First-principles data

According to r2SCAN, AgAlS2 in Pna21 has an energy above the ground-state hull of 0.0 meV/atom, an E_coh per atom of 4.00 eV/atom and a ρ_calc of 3.88 g/cm³. In experiments on AgAlS2 (chalcopyrite, I-42d), the density is 3.94 g/cm³.

According to r²SCAN+rVV10, AgGaGe₂Se₆ in Cc has an energy above the ground-state hull of 18 meV/atom, an E_coh per atom of 3.43 eV/atom and a ρ_calc of 5.02 g/cm³. When AgGaGe2Se6 (orthorhombic, Fdd2) is measured, the density is 4.9592 g/cm³ (X-ray density).

According to r²SCAN+U, SrCu₂(SeO₃)₂Cl₂ in P2₁ has an energy above the ground-state hull of 0.0 meV/atom and a ρ_calc of 4.30 g/cm³.

At the r²SCAN+rVV10 level, C₁₀H₁₀Cl₂N₂S₂Zn in C2/c shows an energy above the ground-state hull of 202 meV/atom, an E_coh per atom of 4.67 eV/atom and a ρ_calc of 1.83 g/cm³.

According to r²SCAN+rVV10, TlCaYCl6 in P-31c has an energy above the ground-state hull of 33 meV/atom, an E_coh per atom of 4.26 eV/atom, a ρ_calc of 3.24 g/cm³ and a heat of formation with spin-orbit effects included of -2.379 eV/atom.

According to r²SCAN+rVV10, C₈H₁₆O₆S₄Sn in C2/c has an energy above the ground-state hull of 171 meV/atom, an E_coh per atom of 4.23 eV/atom, a ρ_calc of 2.00 g/cm³ and a heat of formation with spin-orbit effects included of -0.459 eV/atom.

At the r2SCAN level, Na₂Mg₃Cl₈ in R-3m shows an energy above the ground-state hull of 1 meV/atom, an E_coh per atom of 3.50 eV/atom and a ρ_calc of 2.19 g/cm³.

According to r²SCAN+rVV10, KNaTcBr₆ in P-31c has an energy above the ground-state hull of 44 meV/atom, an E_coh per atom of 3.10 eV/atom and a ρ_calc of 3.65 g/cm³.

According to r2SCAN, AgCuNp₂O₈ in P-1 has an energy above the ground-state hull of 43 meV/atom, an E_coh per atom of 5.29 eV/atom, a ρ_calc of 8.22 g/cm³ and a heat of formation with spin-orbit effects included of -2.147 eV/atom.

According to r²SCAN+U, NaFeCr₂O₈ in C2/m has an energy above the ground-state hull of 0.0 meV/atom and a ρ_calc of 3.22 g/cm³.

At the r2SCAN level, BaCO3 in R3m shows an energy above the ground-state hull of 21 meV/atom, an E_coh per atom of 6.06 eV/atom and a ρ_calc of 4.38 g/cm³. In the lab, BaCO3 (witherite, Pnma) shows a density of 4.2865 g/cm³.

According to r2SCAN, Al₅P₃Se₃ in Pmm2 has an energy above the ground-state hull of 5 meV/atom, an E_coh per atom of 4.10 eV/atom and a ρ_calc of 3.11 g/cm³.

According to r²SCAN+rVV10, ordered CaTe₀.₅S₀.₅ in P6₃/mmc has an energy above the ground-state hull of 62 meV/atom, an E_coh per atom of 4.65 eV/atom, a ρ_calc of 3.66 g/cm³ and a heat of formation with spin-orbit effects included of -2.139 eV/atom.

According to r²SCAN+rVV10, Ca₂PbSe₃ in Immm has an energy above the ground-state hull of 17 meV/atom, an E_coh per atom of 4.37 eV/atom, a ρ_calc of 5.37 g/cm³ and a heat of formation with spin-orbit effects included of -1.724 eV/atom.

According to r2SCAN, Sr₂MgAg in Amm2 has an energy above the ground-state hull of 53 meV/atom, an E_coh per atom of 2.18 eV/atom and a ρ_calc of 3.59 g/cm³.

According to r²SCAN+rVV10, C₈H₂₀N₂O₉ in C2/c has an energy above the ground-state hull of 104 meV/atom, an E_coh per atom of 4.36 eV/atom and a ρ_calc of 1.41 g/cm³.